First-principles data

Mn₃FeRh₄ [Pmmm] was studied in r2SCAN, where its net magnetic moment μ equals 0.00 μB per atom. Within HSE06 + SOC, holes in P2S7 [P21/c] is found to have a S at carrier concentration 1e+18 cm⁻³ and T = 300 K of 605 μV K⁻¹, a S at carrier concentration 1e+19 cm⁻³ and T = 300 K of 407 μV K⁻¹, a S at carrier concentration 1e+20 cm⁻³ and T = 300 K of 213 μV K⁻¹ and a S at carrier concentration 1e+21 cm⁻³ and T = 300 K of 37 μV K⁻¹.